Calculated properties

Compound	Functional	First defect level above the valence band maximum [eV]	Last level's depth below the conduction band minimum [eV]	log₁₀ of the dark current density J$_{dark}$ [A/cm²]
O–Ge in Si (thickness 2 µm, doping 1.2E15 cm-3)	VASP (PBE, one k-point)	0.694	0.461	-16.0